formula	symmetry	system	method	remark	result
Ba4SbAsCl2	P2/m, monoclinic	-	r²SCAN+rVV10	-	E above hull 47 meV/atom; cohesive energy (E_coh) 4.14 eV per atom; volumetric mass density 4.52 g cm⁻³; formation energy with SOC -1.972 eV per atom
Mg2Zn2S3Te	P3m1, trigonal	-	WC	-	ΔEf -0.86 eV per atom
Co2Zn2Ge	P-3m1, trigonal	uniaxially strained by -2.4% along [11-20]	LDA	-	D(E) averaged from about 0.2 eV below to about 0.2 eV above EF 0.608 states/eV per atom; E_strained − E_unstrained 4.271 meV/atom; σ_uniaxial (tensile > 0) -4.213 GPa
Ag9BS6	P1, triclinic	-	r²SCAN+SOC	The undoped crystal's own electrons and holes change the coefficient by 10 μV/K or more up to 10¹⁸ per cm³ at 600 K and up to 10¹⁹ at 900 K, and the second set's often at heavier doping and lower temperature too. Those values, of which some even have their sign reversed, hang on the gap, and on giving electrons and holes the same relaxation time. r2SCAN usually makes a gap too narrow. HSE06 gives these bands a gap of 1.17 eV	undoped Seebeck coefficient at 600 K in the density-of-states scattering model -490 μV K⁻¹; undoped Seebeck coefficient at 900 K in the density-of-states scattering model -309 μV K⁻¹
HfNbSn	I4/mmm, tetragonal	-	r²SCAN+rVV10	-	calculated Eg 0.00 eV
cubic LaN(100)/tetragonal SrTiN2(001)	-	-	r²SCAN+rVV10	-	work of interfacial separation 1.77 J/m²; closest atomic contact across the interface 2.60 angstrom; interface dipole potential 0.95 eV
Li2CaUCl8	P-1, triclinic	-	HSE	-	size of the largest magnetic moment inside any uranium atomic sphere 1.86 μB
CsNpNbO6	Imma, orthorhombic	-	r²SCAN shifted to the HSE06 gap	-	n∞ 2.12; ion-clamped dielectric constant 4.50; refractive index at 589 nm 2.21; zero-frequency electronic birefringence Δn(0) 0.041; birefringence at 589 nm 0.044; νd 17
NdSF	P4/nmm, tetragonal	evaluated at temperature T = 600 K	r²SCAN	-	cutoff frequency for 50% of the phonon heat transport in 100 nm grains 78 cm^-1; cutoff frequency for 90% of the phonon heat transport in 100 nm grains 216 cm^-1
PbZnSeTe	-	2D slab, 180°-twisted bilayer with Se in the hollow position	vdW-DF3-opt1	doubtful	electron affinity 4.53 eV
Pd2Pt4In2B	I4/mmm	-	r²SCAN	-	Im ε_inter at ħω = 3 eV 9.5; Im ε_inter at ħω = 5 eV 7.4
CsRb2OsCl8	P2/m, monoclinic	-	r²SCAN+rVV10	-	ΔEf -1.46 eV per atom
RbK4CuO2Se	P4/mmm, tetragonal	-	r²SCAN+rVV10	-	minimum Cu–O interatomic distance 1.78 angstrom; minimum K–O interatomic distance 2.64 angstrom; minimum Rb–O interatomic distance 2.73 angstrom; minimum K–Se interatomic distance 3.50 angstrom
TiTaCo4Pt2	Pmm2	-	BEEF-vdW	-	D(E) averaged from about 0.2 eV below to about 0.2 eV above EF 0.626 states/eV per atom; spin polarization near the Fermi level -79.21 %; max. atomic spin moment ms 1.207 μB
Cu4Au3	I4/mmm	-	r²SCAN	-	unscreened intraband plasma energy 7.99 eV; minimum unscreened ħω_p over polarizations 7.52 eV; localized surface plasmon resonance quality factor −ε1/ε2 at 633 nm 1.5; solar energy absorption of an opaque layer 21 %; visible light transmission (VLT) through a 10 nm film 41 %; bandwidth of hyperbolic dispersion 0.00 eV
Mg3Co7B2	R-3m, rhombohedral	-	r²SCAN	-	ρ × λ (worst axis) 114 ×10⁻¹⁶ Ω m²